Q: What does r2SCAN+rVV10 shifted to the HSE06 gap give for Li2Ba4Cd3P6 (lithium barium cadmium phosphide) in Cmcm, no. 63?
A: The refractive index at long wavelengths is 3.03, the electronic permittivity is 9.17, the refractive index at 589 nm is 3.67, the birefringence at long wavelengths is 0.120, the birefringence at 589 nm is 0.416 and the onset of direct absorption at 1 per μm is 1.54 eV.